First-principles data

phonons alone in r2SCAN, at 300 K run on rock-salt TiN (Fm-3m), spin-orbit: if heavy finished: intrinsic (phonon-limited) resistivity ρ at 300 K = 16.48 uOhm cm, r2SCAN electron mean free path at 300 K, including any spin-orbit correction = 3.8 nm [measured: resistivity = 21.7 μΩ cm (bulk)]